[DFT (r2SCAN)] MnRuAl12 (Amm2, no. 38): V_zz(Mn) = 1.12 ×10²¹ V/m², asymmetry parameter of the electric field gradient at Mn = 0.35, magnitude of C_Q(Mn) = 8.92 MHz, Mn NQR frequency ν_NQR (highest line) = 2.62 MHz, V_zz(Ru) = 2.14 ×10²¹ V/m², asymmetry parameter of the electric field gradient at Ru = 0.06